When Co2B (I4/mcm) at ambient pressure is measured, the Sommerfeld coefficient is 13.401 mJ/(mol K²). With PBEsol+DMFT, we obtain for dicobalt boride (Co2B) [I4/mcm] (P = 5 GPa) a Sommerfeld parameter γ of 31.98 mJ/(mol K²).
Calculations on V11Co [Immm] (uniaxial strain ε = -1.2% along [001]) with PBEsol+DMFT yield a Sommerfeld parameter γ of 41.21 mJ/(mol K²).
Calculations on TaVGe [P-62m] with PBEsol+DMFT yield a Sommerfeld parameter γ of 17.145 mJ/(mol K²).
Experiment gives Ru (P63/mmc) a Sommerfeld coefficient of 2.8 mJ/(mol K²) (A3). With PBEsol+DMFT, we obtain for ruthenium (Ru) a Sommerfeld parameter γ of 2.181 mJ/(mol K²).
Calculations on Mg2Rh [C2/m] with PBEsol+DMFT yield a Sommerfeld parameter γ of 2.241 mJ/(mol K²).
In the lab, TiN (B1, Fm-3m) shows a Sommerfeld coefficient of 3.3 mJ/(mol K²) (low-temperature specific heat). Calculations on titanium nitride (TiN) [P6_3/mmc] with PBEsol+DMFT yield a Sommerfeld parameter γ of 2.348 mJ/(mol K²).
Calculations on TaMoCN [R3m] (on the lattice of TaNbCN) with PBEsol+DMFT yield a Sommerfeld parameter γ of 3.980 mJ/(mol K²).
With PBEsol+DMFT, we obtain for VSnSe4 [P-1] a Sommerfeld parameter γ of 20.250 mJ/(mol K²).
With PBEsol+DMFT, we obtain for Ti5Pd [P4/mmm] a Sommerfeld parameter γ of 21.876 mJ/(mol K²).
With PBEsol+DMFT, we obtain for Nb3Zr3GeSi2 [P-62m] a Sommerfeld parameter γ of 16.038 mJ/(mol K²).
Calculations on CoPdNi4 [Cmmm] (biaxially strained by +1.5% in the (001) plane) with PBEsol+DMFT yield a Sommerfeld parameter γ of 165.30 mJ/(mol K²).
Calculations on NiCuTe [F-43m] with PBEsol+DMFT yield a Sommerfeld parameter γ of 4.398 mJ/(mol K²).
With PBEsol+DMFT, we obtain for NbWS2Se2 [P-3m1] a Sommerfeld parameter γ of 7.326 mJ/(mol K²).
Calculations on MoRu4Co3 [Cmm2] with PBEsol+DMFT yield a Sommerfeld parameter γ of 36.592 mJ/(mol K²).
With PBEsol+DMFT, we obtain for HfV3N4 [Pm-3m] a Sommerfeld parameter γ of 33.056 mJ/(mol K²).
With PBEsol+DMFT, we obtain for ScCdPd4 [F-43m] (using the ScCdNi4 cell parameters) a Sommerfeld parameter γ of 4.104 mJ/(mol K²).
With PBEsol+DMFT, we obtain for VB [Pnma] a Sommerfeld parameter γ of 1.438 mJ/(mol K²).
Calculations on LiVPtZn [F-43m] with PBEsol+DMFT yield a Sommerfeld parameter γ of 0.356 mJ/(mol K²).
In experiments on Nb0.5Ta0.5 (alloy, Im-3m), the Sommerfeld coefficient is 6.53 mJ/(mol K²). Calculations on TaNb [P2_1/m] with PBEsol+DMFT yield a Sommerfeld parameter γ of 6.800 mJ/(mol K²).
With PBEsol+DMFT, we obtain for SrTiPt2Al [I-4m2] a Sommerfeld parameter γ of 15.525 mJ/(mol K²).
Calculations on PdNi3 (110) [P4/mmm] (film 5.5 angstroms in thickness) with PBEsol+DMFT yield a Sommerfeld parameter γ of 176.60 mJ/(mol K²).
Calculations on MoMnFeGa [F-43m] with PBEsol+DMFT yield a Sommerfeld parameter γ of 2.352 mJ/(mol K²).
Calculations on V2Sn3S6Se4 [P3m1] with PBEsol+DMFT yield a Sommerfeld parameter γ of 98.59 mJ/(mol K²).
With PBEsol+DMFT, we obtain for SrCo3Al2 [P6/mmm] a Sommerfeld parameter γ of 67.08 mJ/(mol K²).
With PBEsol+DMFT, we obtain for HfZr3Co4Fe4In4 [P-43m] a Sommerfeld parameter γ of 13.20 mJ/(mol K²).
With PBEsol+DMFT, we obtain for a (001)-cut slab of FeRh2Al8 (≈11-Å-thick layer with the outermost Al substituted by Ga, indices in the ordered crystal's lattice basis) a Sommerfeld parameter γ of 19.68 mJ/(mol K²).
Calculations on Fe4ZrSi3 [P4/mmm] with PBEsol+DMFT yield a Sommerfeld parameter γ of 8.096 mJ/(mol K²).
Calculations on Hf2ZrTiN2 [Amm2] with PBEsol+DMFT yield a Sommerfeld parameter γ of 7.374 mJ/(mol K²).
With PBEsol+DMFT, we obtain for Ti3As [Pm-3n] a Sommerfeld parameter γ of 19.600 mJ/(mol K²).
In the lab, unstrained Ni3Al (Cu3Au type, Pm-3m) shows a Sommerfeld coefficient of 10.74 ×10⁻⁴ k_B/K per atom (zero field, fit with spin-fluctuation term, low-temperature heat capacity). Calculations on L12 trinickel aluminide (Ni3Al) (biaxially strained by +0.8% in the (001) plane) with PBEsol+DMFT yield a Sommerfeld parameter γ of 21.640 mJ/(mol K²).
With PBEsol+DMFT, we obtain for MoReS3Se [P2/m] a Sommerfeld parameter γ of 7.062 mJ/(mol K²).
Calculations on TaNbRu [Fmm2] with PBEsol+DMFT yield a Sommerfeld parameter γ of 8.631 mJ/(mol K²).